Calculated properties

PBEsol+SOC gives cubic tungstia a unit cell volume of 54.78 Å³ and a number of atoms in the cell of 4.
r2SCAN+rVV10 gives Bi$_4$Ba$_3$O$_{12}$ (space group Im-3m, #229) a unit cell volume (Z = 2) of 620.2 Å³.
PET-OMAD-S (machine-learned potential) predicts that Ge$_2$Sn$_3$Si$_3$ (space group R3m, #160) has a unit cell volume (hexagonal axes) of 620.4 Å³ and a number of formula units Z of 3.
PET-OMat-S (machine-learned potential) gives BaCoO₈Te₂ (space group C2/m, monoclinic) a unit cell volume (24 atoms) of 417.9 Å³.
HSE06 gives YMg$_2$ (space group I4/mmm, #139) a unit cell volume (6 atoms) of 157.0 Å³ and a volume per atom of 26.16 Å³.
HSE12 gives Mn2Fe4Al3In3 (space group I4/mmm) (remark: doubtful: it relaxed to a cell whose proportions differ from the given one's by over 8%) a unit cell volume of 401.7 Å³ and a number of atoms in the cell of 24.
PBEsol predicts that TiZrSe$_4$ (space group P-4m2, #115) has a unit cell volume (6 atoms) of 131.9 Å³.
r2SCAN gives F₈HgNa₂Zn (space group P-1, triclinic) a unit cell volume of 166.7 Å³ and a number of formula units Z of 1.
PBEsol predicts that WTiTe$_8$ (space group P422, #89) has a unit cell volume of 280.0 Å³ and a number of formula units Z of 1.
r2SCAN predicts that Al$_9$Co$_2$Ba (space group P6/mmm, #191) has a unit cell volume of 212.4 Å³, a number of atoms in the cell of 12 and a volume per atom of 17.70 Å³.
MS1 gives NbTaSc$_2$Ge$_2$ (space group P-4m2, #115) a unit cell volume of 112.9 Å³ and a number of atoms in the cell of 6.
PBEsol gives HgCdSeTe (space group P2221) a unit cell volume (8 atoms) of 251.5 Å³.
MACE-MPA-0+D3(BJ) (machine-learned potential) predicts that hydrogen bromide phase III (space group Cmc2$_1$, #36) (remark: doubtful: it relaxed to a cell whose proportions differ from the given one's by over 8%) has a unit cell volume (Z = 4) of 190.0 Å³ and a volume per atom of 23.76 Å³.
SevenNet-l3i5 (machine-learned potential) predicts that Ga$_4$P$_2$AsSb (space group Pmm2, #25) has a unit cell volume of 188.2 Å³, a number of formula units Z of 1 and a volume per atom of 23.53 Å³.
r2SCAN gives La2Cr2B3 (space group P-1) a unit cell volume of 888.7 Å³, a number of formula units Z of 8 and a volume per atom of 15.87 Å³.
HSE06 gives Sr3LaO4 (space group C2/m) a unit cell volume (16 atoms) of 272.0 Å³ and a volume per atom of 17.00 Å³.